At the r²SCAN+rVV10 level, monoclinic Sc1 Te5 in #8 shows a unscreened plasma energy of free electrons of 3.05 eV, a least unscreened plasma energy over polarisations of 1.17 eV, a lowest plasmon of 17.36 eV, a sunlight absorbed by an opaque piece of 53 %, a daylight through a 10 nm film of 24 % and a width of hyperbolic range of 0.36 eV.
According to r²SCAN+rVV10, hexagonal Br1 Cl1 H1 Sc1 in #186 has a rms displacement along one axis at 0 K (Sc) of 0.044 Å, a rms displacement along one axis at 0 K (H) of 0.126 Å, a rms displacement along one axis at 0 K (Br) of 0.043 Å and a rms displacement along one axis at 0 K (Cl) of 0.053 Å.
According to HSE06, FePtP in P4/nmm has a bulk modulus of 218 GPa.
At the r2SCAN level, tetragonal Cr1 Pd1 Rh2 in #123 shows a mean Bader charge (Cr) of 0.89 e, a mean Bader charge (Rh) of -0.40 e and a mean Bader charge (Pd) of -0.10 e.
At the r²SCAN+U level, monoclinic Ac2 Fe1 O6 Sn1 in #14 shows a volume of 13.9 Å³ per atom.
At the r²SCAN+rVV10 shifted to the HSE06 gap level, rhombohedral Se1 Sr2 Te1 in #160 shows a refractive index at long wavelengths of 2.28, an electronic permittivity of 5.19, a refractive index at 589 nm of 2.43, a birefringence at long wavelengths of 0.076, a birefringence at 589 nm of 0.096 and a Abbe number of 10.
At the HSE06 with spin–orbit coupling level, holes in the valence band of rhombohedral Bi6 O12 Te1 in #148 shows a Seebeck coefficient at 900 K (doping 1e+18 per cm³) of 777 μV/K, a Seebeck coefficient at 900 K (doping 1e+19 per cm³) of 578 μV/K, a Seebeck coefficient at 900 K (doping 1e+20 per cm³) of 380 μV/K and a Seebeck coefficient at 900 K (doping 1e+21 per cm³) of 187 μV/K.
At the r²SCAN+rVV10 level, Ru(0001) on a wurtzite-structured GaN(11−20) substrate shows a spacing of 1.89 Å.
According to r2SCAN, cubic Ag1 La1 Ni4 in #216 has an energy of formation of -0.13 eV per atom.
At the r2SCAN level, tetragonal Fe1 Ni12 Sb3 in #123 shows a field gradient Vzz (Fe) of 0.47 ×10²¹ V/m² and a field gradient's asymmetry (Fe) of 0.00.
At the MACE-MPA-0 (machine-learned potential) level, hexagonal Ga1 Pt1 Sc1 in #194 (at the lattice parameters of TiPtGa) (remark: without LO-TO splitting) shows a top optical phonon of 322 cm⁻¹.
According to r²SCAN+rVV10, tetragonal Br2 Cu1 O2 Sr2 in #139 (remark: without LO-TO splitting) has a top optical phonon of 498 cm⁻¹.
At the EAM (force field) level, rhombohedral Ag1 Cu4 Pt2 in #160 shows a shear modulus (Hill average) of 39.72 GPa, a Young's modulus (Hill average) of 108.9 GPa, an elastic constant C11 of 226.6 GPa, an elastic constant C12 of 125.0 GPa, an elastic constant C13 of 91.51 GPa and an elastic constant C33 of 206.5 GPa.
At the PBEsol+DMFT level, cubic Ir3 V1 in #221 shows a largest lasting moment of a d shell in the paramagnet of 0.153 μB and a largest instantaneous moment of a d shell of 1.817 μB.
At the HSE06 level, orthorhombic Rb2 Se3 Zr1 in #63 shows a calculated band gap of 2.06 eV.
At the SevenNet-l3i5 (machine-learned potential) level, tetragonal Ca1 Mg1 O4 Sr2 in #119 shows a highest zone-centre vibration of the computed cell of 417.9 cm⁻¹.
According to r2SCAN, trigonal B2 Ba1 Be2 Ca1 F2 O6 in #165 has an electrons per atom (filled shells, Ba 5p) of 5.9, a band centre from the valence band top (filled shells, Ba 5p) of -10.00 eV, an electrons per atom (filled shells, B 2p) of 1.1, a band centre from the valence band top (filled shells, B 2p) of -3.96 eV, an electrons per atom (filled shells, O 2p) of 5.0 and a band centre from the valence band top (filled shells, O 2p) of -2.27 eV.
At the r2SCAN level, monoclinic As1 Sb2 Sc6 Se3 in #12 shows a states at the Fermi level per eV per atom of its element (Sc 3d) of 0.73, a states at the Fermi level per eV per atom of its element (Sb 5s) of 0.004, a states at the Fermi level per eV per atom of its element (Sb 5p) of 0.094, a states at the Fermi level per eV per atom of its element (As 4s) of 0.003, a states at the Fermi level per eV per atom of its element (As 4p) of 0.038 and a states at the Fermi level per eV per atom of its element (Se 4p) of 0.057.
According to r2SCAN, tetragonal Cd1 Zr1 in #129 has a calculated band gap of 0.00 eV.
At the r2SCAN level, tetragonal Ca1 Pt2 Si2 in #139 shows an interband ε2 (3 eV) of 5.4 and an interband ε2 (5 eV) of 5.3.
At the HSE06 level, SrSiP2 in I-42d shows a hole mass (harmonic mean over directions) of 0.399 m_e.
According to HSE06, triclinic Al1 As12 In14 Sb3 in #1 has a net moment of 0.00 μB per atom.
At the B1WC level, orthorhombic As1 Ga3 In1 P3 in #38 shows a calculated smallest direct gap of 1.786 eV.
At the r²SCAN with spin–orbit coupling level, BaCuBi in P63/mmc (remark: The undoped crystal's own electrons and holes change the coefficient by 10 μV/K or more up to 10²⁰ per cm³ at 300 K, up to 10²⁰ at 600 K and up to 10²⁰ at 900 K, and the second set's often at heavier doping and lower temperature too. Those values, of which some even have their sign reversed, hang on the overlap, and on giving electrons and holes the same relaxation time. r2SCAN can close a real gap) shows a undoped Seebeck coefficient (a, 300 K) of -17 μV/K, a undoped Seebeck coefficient (a, 600 K) of -19 μV/K, a undoped Seebeck coefficient (a, 900 K) of -16 μV/K, a undoped Seebeck coefficient (c, 300 K) of -50 μV/K and a undoped Seebeck coefficient (c, 600 K) of -47 μV/K.